Simulation summary

* beta-quartz silica: PBEsol volume of the conventional unit cell 124.2 Å³, number of atoms in the cell 9